{"formula": "MoFe3B2", "sg": "#42", "xc": "r2SCAN meta-GGA", "magnetic moment [μB/formula unit]": 0.00}
{"formula": "Mn3FeRu2Ni3Ga3", "sg": "#44", "xc": "DFT (PBEsol)", "remark": "another spin order may be lower", "total spin moment [μB per formula unit]": 12.01}
{"formula": "TiCu", "sg": "#194", "xc": "rVV10", "remark": "another spin order may be lower", "magnetic moment per formula unit [μB]": 0.77}
{"formula": "spinel Sn3N4", "sg": "#227", "xc": "r2SCAN+rVV10", "magnetic moment per formula unit [μB]": 0.00}
{"formula": "CrGaF6", "sg": "R-3", "xc": "mBJ", "total spin moment [μB per formula unit]": 3.00}
{"formula": "D03 FeCo3", "xc": "r2SCAN meta-GGA", "net moment [μB/formula unit]": 8.57}
{"formula": "Mn2CoAuAl4", "sg": "#47", "xc": "DFT (PBE)", "remark": "another spin order may be lower", "magnetic moment [μB/formula unit]": 4.49}
{"formula": "Mg2Cr3AlO8", "sg": "#12", "xc": "r2SCAN meta-GGA", "remark": "another spin order may be lower", "magnetic moment per formula unit [μB]": 3.00}
{"formula": "MnFe4Pt3Co4", "sg": "#47", "xc": "PBEsol+SOC", "remark": "another spin order may be lower", "magnetic moment [μB/formula unit]": 21.94}
{"formula": "Ni3Ir2", "sg": "#166", "xc": "r2SCAN meta-GGA", "net moment [μB/formula unit]": 3.59}
{"formula": "MnGa2SbO8", "sg": "Cmmm", "xc": "r2SCAN+rVV10", "net magnetic moment [μB per formula unit]": 2.01}
{"formula": "Ba3P2", "sg": "#122", "xc": "HSE06 hybrid DFT", "magnetic moment per formula unit [μB]": 0.00}